Compound	Space group	Functional	Result
Ca6SeS5	C2/m, no. 12	DFT-HSE06	unit-cell volume (24 atoms) 567.2 Å³
Zn2Be11S12	C2	DFT-r2SCAN	unit cell volume 1519 Å³; number of formula units Z 4; volume per atom 15.19 Å³
BiMgO3	R3, no. 146	DFT-r2SCAN	conventional cell volume (hexagonal axes) 378.0 Å³; number of atoms in the cell 30
In2Ga2N3As	Pmm2, no. 25	BEEF-vdW	volume of the conventional unit cell (Z = 1) 133.7 Å³; volume per atom 16.71 Å³
Sc4AsSe3	Cmmm, no. 65	PET-OMat-S (machine-learned potential)	unit cell volume (16 atoms) 331.1 Å³; volume per atom 20.69 Å³
Eu5Au2Sb	I4/mcm, no. 140	PBE+U	volume of the unit cell (Z = 4) 1047 Å³; volume per atom 32.72 Å³
pseudobrookite Sc2TiO5	-	SevenNet-l3i5+D3(BJ) (machine-learned potential)	volume of the unit cell (Z = 4) 403.1 Å³
In3S4	Cmmm, no. 65	PET-MAD-S 1.6 (machine-learned potential)	unit cell volume (14 atoms) 317.5 Å³